A missing strontium atom in BaSr2AlO4F (No. 140) was studied in r²SCAN with HSE06 band edges (remark: further charges may be stable), where its free-to-bound emission linewidth at 300 K (electron capture in charge state -1) equals 0.71 eV. Within r²SCAN with HSE06 band edges, tin substituting for gallium in OsGa3 (No. 136) (Wyckoff position 8j (0.35, 0.35, 0.27)) (remark: further charges may be stable) is found to have a 300 K emission peak width (FWHM) for capture of a VBM hole by the -1 charge state of 0.32 eV. Within r²SCAN+rVV10 with HSE06 band edges, H vacancy in Zr(HPO4)2·H2O (P21/c) (site 4e at 0.31 0.72 0.83) (remark: further charges may be stable; The perfect crystal gains by a distortion that a defect or a carrier set off in another calculation, so it is probably unstable at 0 K, and these numbers are for the undistorted form) is found to have a free-to-bound emission linewidth at 300 K (electron capture in charge state 0) of 1.26 eV. Within r²SCAN with HSE06 band edges, interstitial carbon in rutile TiO2 (No. 136) is found to have a 300 K emission peak width (FWHM) for capture of a VBM hole by the +3 charge state of 0.63 eV. Within r²SCAN with HSE06 band edges, a rubidium-on-barium antisite in RbBaScSi3O9 (No. 14) (remark: further charges may be stable) is found to have a free-to-bound emission linewidth at 300 K (electron capture in charge state 0) of 0.84 eV. P on In's site in zinc-blende InP (F-43m) was studied in r²SCAN+rVV10 with HSE06 band edges, where its 300 K emission peak width (FWHM) for capture of a VBM hole by the +1 charge state equals 0.30 eV. Within r²SCAN with HSE06 band edges, a missing magnesium atom in MgBe2S3 (No. 9) (remark: further charges may be stable) is found to have a free-to-bound emission linewidth at 300 K (electron capture in charge state -1) of 0.42 eV. Interstitial Zr in Lu4Zr3O12 (P1) was studied in r²SCAN with HSE06 band edges, where its 300 K emission peak width (FWHM) for capture of a VBM hole by the +3 charge state equals 0.67 eV.